Calculated properties

Task: estimate the PBE result for triclinic Ga₄Al₄SiGe₃O₂₀ (P1).
Answer: unit cell volume 387.0 Å³ and number of formula units Z 1

Q: What does revPBE give for hexagonal niobium phosphide (NbP) (P6̄m2)?
A: The unit cell volume (2 atoms) is 32.41 Å³.

Task: estimate the r²SCAN+rVV10 result for rhombohedral GaSi₂AsTe₆ (R3).
Answer: volume of the conventional unit cell (hexagonal axes, 30 atoms) 875.4 Å³

Task: estimate the SevenNet-l3i5 (machine-learned potential) result for rhombohedral AlBAs₂ (R3m).
Answer: cell volume (hexagonal axes) 226.8 Å³ and number of atoms in the cell 12